DFT results

Calculations on intermetallic Ni₂RhIr₃ in No. 15 with r2SCAN meta-GGA yield a saturation magnetization of 0.086 T and a spin polarization at the Fermi level of -7 %.

With r2SCAN meta-GGA, we obtain for PKU-5 (Al4B6O15) (remark: signs depend on the cell's orientation) an electro-optic tensor element r33 of -0.95 pm/V, an electro-optic tensor element r13 of 0.79 pm/V, an electro-optic tensor element r51 of 0.69 pm/V, an electro-optic tensor element r11 of 0.51 pm/V, an electro-optic tensor element r22 of -0.12 pm/V and an electro-optic tensor element r41 of 0.04 pm/V.

Calculations on wurtzite beryllium oxide in No. 186 with LAK yield a longitudinal elastic wave velocity of 12.2 km/s, a shear wave velocity of 7.55 km/s and a Debye temperature θD of 1298 K. In experiments on it, the longitudinal speed of sound is 11636 m/s (ceramic, 99.5% pure, density 2.86 g/cm3, goniometric acoustic velocity), the transverse speed of sound is 7.35 km/s (ZnO structure, polycrystal) and the Debye temperature is 1173 K.

With r2SCAN+rVV10 shifted to the HSE06 gap, we obtain for Tl3Ac2NpS6 in C2/m a refractive index extrapolated to infinite wavelength of 2.50, an electronic dielectric constant of 6.25, a 589 nm refractive index of 2.71, an optical anisotropy Δn in the long-wavelength limit of 0.062 and a direct absorption edge (α = 1 μm⁻¹) of 2.50 eV.

Calculations on Pm-3m YZn(110) on P63mc AlN(11-20) with r2SCAN+rVV10 yield a shortest interatomic distance across the interface of 2.23 Å and an interface dipole of -0.237 eV.

With r2SCAN meta-GGA, we obtain for intermetallic Rh₄Zn₃In in No. 166 an interband part of Im ε(ω) at a photon energy of 0.5 eV of 24, an interband part of Im ε(ω) at a photon energy of 0.75 eV of 16, an interband part of Im ε(ω) at a photon energy of 1 eV of 14, an interband part of Im ε(ω) at a photon energy of 1.25 eV of 12, an interband part of Im ε(ω) at a photon energy of 1.5 eV of 12 and an interband part of Im ε(ω) at a photon energy of 2 eV of 16.

With r2SCAN meta-GGA, we obtain for intermetallic ZrPdIn₅ in No. 123 an atomic volume of 22.2 Å3/atom.

With r2SCAN shifted to the HSE06 gap, we obtain for CuZnRhF6 in P42nm an index of refraction at 589 nm for light polarized perpendicular to the c-axis of 0.32 and a n (E ∥ c, λ = 589 nm) of 0.88.

Calculations on rubidium mercury fluoride (Rb₅Hg₃F₁₂) in No. 189 with r2SCAN meta-GGA yield a d ln μ/d ln V of the magnetic moment μ of 0.08 and a bulk modulus (K) of 33.4 GPa.

Calculations on IrAsTe in No. 29 (-0.75% uniaxial strain along [010]) with TASK yield a strong-absorption onset (α = 10 μm⁻¹) of 2.195 eV, a reflectance at 589 nm of 43.87 %, a 589 nm refractive index of 4.908, a k at 589 nm of 0.263, a 193 nm refractive index of 1.996 and a k at 193 nm of 2.623.

Calculations on In₂ZnGeN₄ in No. 31 with r2SCAN+rVV10 yield a bulk elastic modulus of 161 GPa.

With r2SCAN meta-GGA, we obtain for intermetallic Ca₄Zn₂Al in No. 166 an atomic volume of 27.9 Å3/atom.

Calculations on intermetallic TiCu₃Al in No. 63 with r2SCAN meta-GGA yield a shear modulus μ of 63.4 GPa, a modulus of elasticity of 167 GPa, a Poisson ratio (ν) of 0.32, a density of 6.79 g/cm³, a bulk modulus (K) of 151 GPa and a universal anisotropy index A^U of 2.5.

With r2SCAN+rVV10, we obtain for nickel iridium chloride (NiIrCl₆) in No. 163 an atomic volume of 21.4 Å3/atom.

With r2SCAN+rVV10, we obtain for Ca2InGaTe5 in Cmc21 a ΔE_hull of 68 meV per atom, an atomisation energy per atom of 3.53 eV atom⁻¹, a density of 5.42 g/cm³ and an E_form (SOC) of -1.005 eV atom⁻¹.

Calculations on titanium zinc carbide (Ti₃ZnC) in No. 12 with r2SCAN meta-GGA yield an interband part of Im ε(ω) at a photon energy of 0.5 eV of 47, an interband part of Im ε(ω) at a photon energy of 0.75 eV of 40, an interband part of Im ε(ω) at a photon energy of 1 eV of 35, an interband part of Im ε(ω) at a photon energy of 1.25 eV of 26, an interband part of Im ε(ω) at a photon energy of 1.5 eV of 22 and an interband part of Im ε(ω) at a photon energy of 2 eV of 19.